Computed values

| Formula | Space group | System | Functional | Remark | Result |
|---|---|---|---|---|---|
| AlSeI | Pca21, orthorhombic | - | r²SCAN+rVV10 | - | Al 3p orbital occupancy per atom 1.7; Se 4p orbital occupancy per atom 4.6; occupied Se 4p band centre relative to the VBM -2.83 eV; I 5p orbital occupancy per atom 5.3; occupied I 5p band centre relative to the VBM -1.22 eV |
| GaRhRuTa | F-43m, cubic | constrained to the ZrRuRhGa lattice | DFT-HSE06 | - | calculated energy band gap 0.00 eV |
| Zn2Ag5Ca2 | P4/mmm, tetragonal | - | DFT-r2SCAN | - | B_0 64 GPa |
| AmPuBa2O6 | Immm, orthorhombic | - | r²SCAN+U | - | E_VBM − E_VBM(opposite spin) 1.81 eV; absolute difference between majority- and minority-spin CBM energies 1.51 eV |
| In4BNP4 | R3m, rhombohedral | - | N12 | - | E_f 0.15 eV/atom |
| Cd2BiAg3O6 | C2/m, monoclinic | - | HSE06+SOC | - | thermopower of the undoped material at 600 K assuming DOS-proportional scattering -603 uV/K; thermopower of the undoped material at 900 K assuming DOS-proportional scattering -398 uV/K |
| SnCa3S4 | P4/mmm, tetragonal | (111) slab, top layer a half layer of SnS, then CaS, from the bulk band edges | DFT-HSE06 | - | surface EA 2.74 eV |
| In0.4375Al0.5625As0.8125P0.1875/Hg0.375Zn0.625S0.5Te0.5 heterojunction (substrate: InAs0.0625P0.9375(110)) | - | - | HSE06+SOC | - | valence band offset ΔE_v (positive if lower in the second layer) -0.078 eV; calculated band gap E_g of the first layer 1.525 eV; calculated band gap E_g of the second layer 1.114 eV |
| Rb2Si2S5 | C2/c | - | r²SCAN+rVV10 | - | rms atomic displacement of rubidium per Cartesian direction at 0 K 0.058 Å; rms atomic displacement of silicon per Cartesian direction at 0 K 0.053 Å; rms atomic displacement of sulfur per Cartesian direction at 0 K 0.061 Å |
| In4MgCaS8 | R3m, rhombohedral | - | DFT-r2SCAN | signs depend on the cell's orientation | piezo constant e15 -0.17 C/m2; piezo constant e22 0.31 C/m2; piezo constant e31 -0.24 C/m2; piezo constant e33 0.49 C/m2 |
| CaPtO3 | Cmcm | - | DFT-r2SCAN | - | calculated density 8.23 g/cm^3; formation energy with respect to competing phases -16 meV/atom; energy of cohesion 5.05 eV/atom |
| Rb2SrCd2S4 | C2/m | - | r²SCAN+rVV10 | - | electron DOS effective mass 0.30 m_0; effective density of states at the conduction band edge at 300 K 4.2e+18 cm^-3; energy difference between the first and second conduction bands 1.09 eV; effective hole mass 1.3 m_0; density of states effective mass of holes 3.4 m_0; N_v at 300 K 1.6e+20 cm^-3 |
| CuZr2Ge | P21/m, monoclinic | - | DFT-r2SCAN | - | Drude plasma frequency 3.26 eV; rms electron group velocity at E_F 3.17 ×10⁵ m/s; ρλ 15.6 ×10⁻¹⁶ Ω m²; minimum unscreened plasma frequency 2.26 eV; highest plasma frequency ω_p in any direction 4.07 eV; ρλ product along the best axis 10.5 ×10⁻¹⁶ Ω m² |
| RhMnF6 | R-3, rhombohedral | - | DFT-PBEsol | not the ground state | minimum optical phonon frequency ω_min at the Γ point (imaginary modes negative) 114.0 cm⁻¹ |
| V2CrSe4S2 | P3m1, trigonal | - | r²SCAN+rVV10 | - | spin polarization of the current 90 % |
| In5Mg2 | C2/c, monoclinic | - | DFT-r2SCAN | - | reflectivity for light of wavelength 450 nm 91 %; reflectivity for light of wavelength 550 nm 91 %; reflectivity for light of wavelength 633 nm 91 %; reflectivity for light of wavelength 650 nm 91 % |
| ZnTc16Zr4Sc3 | P3m1, trigonal | - | r²SCAN with the coupling to phonons | - | linear specific heat coefficient γ_el (r2SCAN, incl. any SOC correction) 116.72 mJ/(mol K²) |
| oxide argyrodite Li6O5PBr | - | - | DFT-r2SCAN | - | slope of E_g versus pressure 98.4 meV/GPa; calculated change in band gap per unit volumetric strain -6.35 eV; calculated rate of change of the minimum vertical gap with the natural logarithm of volume -6.35 eV; bulk modulus (K) 64.5 GPa |
| amorphous Al35Hf35Zr30 oxide | - | - | r²SCAN+rVV10 | a learned potential made the glass; this method failed its lab check; its conductivities tend to be low | thermal conductivity at 600 K from Allen-Feldman theory 1.11 W m⁻¹ K⁻¹ |
| InFe3Sr4O12 | Im-3m, cubic | - | r²SCAN+U | - | E_f -2.21 eV/atom |
| Zn2Ti3Zr3Si | P-62m, hexagonal | - | DFT-PBEsol | - | B_0 122 GPa |
| GaCoRh2 | Fm-3m, cubic | - | DFT-r2SCAN | - | calculated density 10.60 g/cm^3; formation energy with respect to competing phases 24 meV/atom; energy of cohesion 4.98 eV/atom |
| SnMnO4 | I-4m2, tetragonal | - | r²SCAN+U | - | modulus of the Mn atomic spin moment with SO coupling 2.69 Bohr magnetons; net spin moment with SOC 3.01 μB per formula unit |
| Ti7BiSi8O28 | C2, monoclinic | - | r²SCAN+U | - | calculated density 4.06 g/cm^3 |
| Ga3Ti12Sb | Pmmm, orthorhombic | - | DFT-r2SCAN | - | magnetic moment 0.00 μB/atom |
| V3Ta | Fm-3m, cubic | - | DFT-PBEsol | - | minimum optical phonon frequency ω_min at the Γ point (imaginary modes negative) 177.3 cm⁻¹; electron-phonon interaction constant lambda 1.467; electron mean free path at 300 K 1.567 nm |
| Ga2Ta5N | I4/mmm, tetragonal | - | DFT-r2SCAN | - | shear modulus μ 65 GPa; Young's modulus 176 GPa |
| PtCu2Y2Ba3O10 | C2/m, monoclinic | at 300 kelvin | DFT-r2SCAN | - | κ_lat 3.7 W m⁻¹ K⁻¹; isotopically pure lattice thermal conductivity 3.7 W m⁻¹ K⁻¹; κ_ph with boundary scattering for 100 nm grains 2.7 W m⁻¹ K⁻¹; phonon thermal diffusivity D_ph 1.5 mm²/s; volumetric heat capacity at constant volume 2.39 MJ/(m³ K); anharmonic linewidth/frequency (heat-capacity-weighted, %) 2.1 |
| Pb2Ag5O6 | P-31m, trigonal | (10-10) slab, top layer Pb, then 2 O | DFT-r2SCAN | - | work function Φ 5.20 eV |
| GaTiF5 | C2/c | - | r²SCAN+U | - | V/N 15.5 Å³ per atom |
| RbHg2InF8 | P-1 | - | DFT-r2SCAN | - | magnitude of C_Q(In) 229 MHz; highest NQR transition frequency for In 37.2 MHz |
| Co9Hf2Sc | R-3m, rhombohedral | - | DFT-r2SCAN | - | magnetisation μ_0M 0.86 T; electron spin polarisation at ε_F -53 % |